First-principles data

| Formula | Space group | Case | Functional | Remark | Result | observed |
|---|---|---|---|---|---|---|
| Ta$_{5}$Fe | P4/mmm | (100) in-plane biaxial strain of -2.4% | PBEsol+DMFT | - | electronic specific heat coefficient C$_{el}$/T 15.576 mJ/(mol K²) | - |
| boron nitride (BN) | Amm2 | - | r2SCAN, quasi-harmonic to first order, at constant pressure, with the electrons' part, if any | - | C$_{P}$ (r²SCAN, T = 300 K) 18.6 J/(mol K) | BN (phase not stated): heat capacity 19.4 J/(mol K) (ceramic, hot-pressed) |
| PtAl$_{2}$ with 6/14 substitution of Al atoms by Ga | - | - | DFT-r2SCAN | - | volume change on formation from the elements 3.59 %; formation energy (E$_{form}$) -0.829 eV/atom; E$_{hull}$ (compound itself excluded from the hull) 0.0082 eV/atom | - |
| Y3PdIn2 | P-3m1 | - | PBEsol+DMFT | - | electronic specific heat coefficient C$_{el}$/T 11.376 mJ/(mol K²) | - |
| CuGeAsSe | R3m | - | DFT-r2SCAN | - | vib. entropy (50 K) 17.2 J/(mol K); vib. entropy (100 K) 49.6 J/(mol K); vib. entropy (200 K) 103.2 J/(mol K); vib. entropy (298 K) 139.6 J/(mol K); vib. entropy (600 K) 207.2 J/(mol K); vib. entropy (1000 K) 257.6 J/(mol K) | - |
| Zn$_{7}$Ga$_{5}$ | C2/m | - | DFT-r2SCAN | - | energy above the hull (EAH) 94 meV atom⁻¹; cohesive energy E$_{c}$ 1.95 eV/atom; DOS at the Fermi level 0.27 per eV per atom; band-structure Sommerfeld coefficient γ$_{band}$ 7.7 mJ/(mol K²); volumetric mass density 7.03 g cm⁻³ | - |
| a-(PbO)$_{0.493}$(SiO$_{2}$)$_{0.507}$ | - | - | r2SCAN+rVV10 | a learned potential made the glass | S$_{vib}$ at T = 300 K 2.78 k_B per atom; ZPE 77.5 meV atom⁻¹ | - |
| LaMg$_{4}$Ag$_{2}$ | P4$_{2}$/mnm | - | DFT-r2SCAN | - | energy above the hull (EAH) 0.0 meV atom⁻¹; cohesive energy E$_{c}$ 2.57 eV/atom; DOS at the Fermi level 0.48 per eV per atom; band-structure Sommerfeld coefficient γ$_{band}$ 7.91 mJ/(mol K²); volumetric mass density 4.66 g cm⁻³ | - |